Simulation summary

At the r²SCAN level, intermetallic Sc5Mg4 in I4/mmm shows a worst-axis ρ_0λ of 26.9 ×10⁻¹⁶ Ω m².

At the r²SCAN level, magnesium nickel antimonide (Mg4Ni5Sb4) in R3m shows a N(E_F) including spin-orbit coupling of 0.45 per eV per atom.